DFT results

| compound | symmetry | functional | luminous transmittance T_lum for a 10 nm thin film [%] | width of the photon-energy range with hyperbolic dispersion [eV] | ⟨ε_2^inter⟩ (800–2500 nm) |
|---|---|---|---|---|---|
| La2ON | P-3m1, No. 164 | r2SCAN | 67 | 0.65 | 1.1 |